MACE-MPA-0 (machine-learned potential) predicts that rhombohedral Ca4PdO6 (R-3c) has a cell volume (hexagonal axes) of 863.5 Å³, a number of atoms in the cell of 66 and a volume per atom of 13.08 Å³. PBEsol predicts that trigonal LuCuSbI (P3m1) has a cell volume (4 atoms) of 114.0 Å³. AM05 predicts that tetragonal HfNi4Zn2Ge (P4/mmm) has a cell volume of 100.7 Å³ and a number of formula units Z of 1. r2SCAN predicts that ScMgAg (I4mm) has a cell volume of 123.7 Å³ and a number of formula units Z of 2.